First-principles data

We ran HSE06 on La6MoO12 [R-3] and found that its computed band-gap energy is 3.70 eV.

When Ti4Ir3(0001) [P6_3/m] (film thickness 11.0 Å) is calculated with r2SCAN+SOC, the computed band-gap energy is 0.00 eV.

When C40 MoSi2 (strained +1.8% in shear between [1-100] and [0001]) is calculated with r2SCAN+D3(BJ) (remark: doubtful: the gap is so narrow that the bands may be crossed or inverted), the computed band-gap energy is 0.14 eV.

When ZnTe [P6_3/mmc] (starting from the NiAs-type structure) is calculated with HSE06, the computed band-gap energy is 0.00 eV. Measurements on ZnTe (sphalerite, F-43m) find a band gap of 2.2 eV.

We ran r2SCAN+U on Cr2TeO6 [P4_2/mnm] and found that its computed band-gap energy is 2.15 eV.

When Mg2LaPt2(100) [I4/mmm] (film thickness 10.2 Å) is calculated with HSE06, the computed band-gap energy is 0.00 eV.

When Fe(BF4)2 [C2/m] is calculated with HSE06, the computed band-gap energy is 4.38 eV.

We ran HSE06 on MgCdSb4SiBr8 [Cm] and found that its computed band-gap energy is 1.34 eV.

When YZr4N6 [Cmcm] is calculated with HSE06, the computed band-gap energy is 0.00 eV.

When In4Sn4BiSb3 [P3m1] is calculated with SOGGA11, the computed band-gap energy is 0.00 eV.

We ran HSE06 on NaCu2CoF6 [P1] and found that its computed band-gap energy is 0.26 eV.

We ran HSE06 on Cu2HgGeS2Te2 [Fmm2] (remark: doubtful) and found that its computed band-gap energy is 0.64 eV.

When RbNa2AcI6 [R3] is calculated with r2SCAN+rVV10, the computed band-gap energy is 4.42 eV.

We ran HSE06 on CaNi4O6 [Cmcm] and found that its computed band-gap energy is 0.00 eV.

We ran r2SCAN on LaMgNi2Zn2 [P-3m1] and found that its computed band-gap energy is 0.00 eV.

We ran r2SCAN on Zr3NbBi [C2/m] and found that its computed band-gap energy is 0.00 eV.